- Pt3Sc2Zr (space group Immm, No. 71): DFT-PBEsol unit-cell volume (12 atoms) 220.6 Å³
- CaSnSb2O8 (space group Cmmm): MACE-MPA-0 (machine-learned potential) cell volume 309.3 Å³, number of formula units Z 2
- cubic disilver oxide (space group Pn-3m, No. 224): PET-OMat-S (machine-learned potential) volume of the unit cell (6 atoms) 111.4 Å³, volume per atom 18.57 Å³
- CuSn (space group P6/mmm, No. 191): DFT-PBEsol unit cell volume (6 atoms) 112.5 Å³, volume per atom 18.76 Å³
- Cl6K2LiPu (space group P21/c, No. 14): r2SCAN+U cell volume (Z = 2) 548.2 Å³, volume per atom 27.41 Å³
- ordered Si0.5Sn0.5 (space group P-3m1, No. 164): DFT-PBEsol unit cell volume 215.0 Å³, number of atoms in the cell 8
- InGa4P5 (space group Imm2): DFT (LDA) unit cell volume 413.3 Å³, number of formula units Z 2, volume per atom 20.67 Å³
- In3Pd2Sr4 (space group C2/m, No. 12): DFT-r2SCAN unit-cell volume 551.9 Å³, number of formula units Z 2
- S4SnZr (space group Imm2, No. 44): optPBE-vdW unit cell volume (12 atoms) 295.1 Å³
- SrPb4Se5 (space group Immm): GAM cell volume V (20 atoms) 651.0 Å³
- Ni5Sc8Si7 (space group Amm2, No. 38): DFT-PBE unit-cell volume 649.2 Å³, number of atoms in the cell 40
- CuHfNi2 (space group I4/mmm, No. 139): DFT-r2SCAN conventional cell volume (8 atoms) 104.2 Å³
- MnTa2 (space group I4/mmm, No. 139): DFT-r2SCAN volume of the unit cell (Z = 2) 92.82 Å³
- In2O (space group Pn-3m): DFT-r2SCAN volume of the unit cell (6 atoms) 127.5 Å³
- wurtzite gallium monoarsenide (space group P63mc, No. 186): bond-order (force field) conventional cell volume (Z = 2) 90.86 Å³, volume per atom 22.71 Å³
- Cl4GaNp (space group R-3m, No. 166): r2SCAN+rVV10 cell volume V (hexagonal axes, Z = 3) 491.8 Å³